[r2SCAN] Ru2VGa (I4/mmm): conventional cell volume = 426.6 Å³, number of atoms in the cell = 32
[LDA] orthorhombic Si4GeSn3 (Amm2): conventional cell volume = 390.2 Å³, number of formula units Z = 2
[r2SCAN+D4] tetragonal LiBSe2 (I-42d): conventional cell volume = 280.6 Å³, number of formula units Z = 4, volume per atom = 17.54 Å³
[MACE-MPA-0 (machine-learned potential)] tetragonal TiAl4 (I4/m): conventional cell volume = 158.7 Å³, number of formula units Z = 2, volume per atom = 15.87 Å³
[r2SCAN] rhombohedral CdGaSbS (R3m): conventional cell volume (hexagonal axes, Z = 3) = 325.9 Å³
[r2SCAN+D3(BJ)] monoclinic In3N2 (C2/m): conventional cell volume = 150.7 Å³, number of atoms in the cell = 10
[optB88-vdW] orthorhombic Ca6HfSe5S3 (Fmm2): conventional cell volume (60 atoms) = 1561 Å³, volume per atom = 26.01 Å³
[r2SCAN] tetragonal BeZnGe2As4 (I-4): conventional cell volume (16 atoms) = 337.9 Å³
[r2SCAN] hexagonal MoRu3 (P-6m2): conventional cell volume = 56.08 Å³, number of formula units Z = 1
[RPBE] kotulskite (PdTe) (P63/mmc): conventional cell volume (Z = 2) = 90.27 Å³
[r2SCAN+U+rVV10] monoclinic Na2CeTiCl8 (P2/m): conventional cell volume (12 atoms) = 310.7 Å³, volume per atom = 25.89 Å³
[PBE] rhombohedral InGaSc2O6 (R3): conventional cell volume (hexagonal axes) = 353.8 Å³, number of formula units Z = 3
[r2SCAN+U] triclinic Mn2O(PO4) (P-1): conventional cell volume = 358.7 Å³, number of formula units Z = 4, volume per atom = 11.21 Å³
[r2SCAN] cubic Ag2ReCl6 (Fm-3m): conventional cell volume = 844.3 Å³, number of formula units Z = 4
[r2SCAN] rhombohedral Ba3PbAlF5 (R-3m): conventional cell volume (hexagonal axes, 60 atoms) = 1350 Å³, volume per atom = 22.50 Å³
[r2SCAN] orthorhombic UFeS3 (Cmcm) (remark: doubtful: it relaxed to a cell whose proportions differ from the given one's by over 8%): conventional cell volume = 384.5 Å³, number of atoms in the cell = 20